{"compound": "tetragonal zirconium manganese arsenide (ZrMnAs₂)", "space_group": "P4/nmm, No. 129", "method": "DFT-r2SCAN", "volume of the conventional unit cell (Z = 2) [Å³]": 139.5}